Computed values

When Na3PO4 (No. 121) is calculated with DFT (r2SCAN) (remark: without LO-TO splitting), the highest optical phonon frequency at Γ is 1002 1/cm.

We ran PET-OMAD-S (machine-learned potential) on Sc3ZnGa2 (No. 123) (remark: without LO-TO splitting) and found that its highest optical phonon frequency at Γ is 226 1/cm.

When La6Sb3Se2S (C2/m) (+3% uniaxial strain along [010], other dimensions held) is calculated with DFT (r2SCAN) (remark: without LO-TO splitting), the highest optical phonon frequency at Γ is 191 1/cm.

When CsZn4BiAs2 (No. 123) (-2% strain applied along the [001] axis) is calculated with HISS (remark: without LO-TO splitting), the highest optical phonon frequency at Γ is 223 1/cm.